First-principles data

Crystal	Space group	Case	Theory	Result	measured
CdHgCs<sub>2</sub>F<sub>6</sub>	Fm-3m	-	r²SCAN+rVV10	theoretical density 6.30 g/cm³; ΔE vs. competing phases 1 meV atom⁻¹; crystal binding energy relative to isolated atoms 3.41 eV atom⁻¹	-
GdCs<sub>9</sub>Te<sub>6</sub>	Cm	-	DFT (PBE)	formation enthalpy -1.10 eV atom⁻¹	-
Zr<sub>2</sub>MgBr<sub>6</sub>	P-3m1	-	hybrid DFT (HSE06)	theoretical lowest direct bandgap 1.88 eV	-
InSe–GaSe mixed crystal with 40% GaSe and Cd impurities at a density of 10^16.7 cm⁻³ (growth conditions: 650 °C, anion share 1)	-	-	VASP (PBEsol with hybrid band edges)	log10(compensating charge concentration [cm^-3]) 16.69; log₁₀ solid solubility (cm⁻³) 17.43	-
RbBeNbO4	P63	-	DFT (r2SCAN)	theoretical density 3.65 g/cm³; ΔE vs. competing phases 64 meV atom⁻¹; crystal binding energy relative to isolated atoms 5.93 eV atom⁻¹	-
fcc La	Fm-3m	-	DFT (r2SCAN)	formation enthalpy 0.01 eV atom⁻¹	-
cubic AlSb	-	+3% uniaxial strain along [110], other dimensions held	HSEsol	theoretical minimum direct band gap 1.950 eV	unstrained AlSb (zincblende, F-43m): smallest direct gap = 2.22 eV (298 K, electroreflectance)
In<sub>2</sub>Ca<sub>3</sub>As<sub>4</sub>	Pnnm	-	DFT (PBEsol)	average volume per atom 25.1 Å^3/atom	-
Mg<sub>2</sub>YSbO<sub>6</sub>	R3	-	G0W0 with spin-orbit coupling	theoretical bandgap 6.18 eV	-
CsPbO<sub>4</sub>C	P1	-	DFT (r2SCAN)	ΔE vs. competing phases 52 meV atom⁻¹	-
ThHoSbO<sub>2</sub>	I4mm	-	DFT (r2SCAN)	theoretical density 9.32 g/cm³; ΔE vs. competing phases 14 meV atom⁻¹	-
GeMe(OMe)2(NHMe), 200 °C	-	-	B3LYP-D3(BJ) saddle energies with OrbMol vibrations in transition-state theory and a hole-coating simulation	log10 of the saturation exposure for the hole, in Pa·s 2.15	-
CaGeN<sub>2</sub>	P2<sub>1</sub>2<sub>1</sub>2<sub>1</sub>	-	DFT (r2SCAN)	net magnetic moment μ 0.00 μB/atom	-
Co<sub>2</sub>SiO<sub>4</sub>	Pmn2<sub>1</sub>	-	r²SCAN+U	maximum magnetic moment on an individual atom 2.52 μB; J<sub>s</sub> 0.00 T; energy of the lowest non-ferromagnetic order relative to the ferromagnetic state -18 meV per magnetic atom	Co2SiO4 (olivine, Pnma): ordered moment = 3.3 μB (for Co, neutron diffraction)
NiCsO<sub>2</sub>	I-42d	-	r²SCAN+U	average volume per atom 17.6 Å^3/atom	-
6H-SiC	P6<sub>3</sub>mc	-1% biaxial strain in the (0001) plane	HSE06@PBE	theoretical bandgap 2.93 eV	unstrained SiC (α (mainly 6H), P63mc): band gap = 2.86 eV (298 K)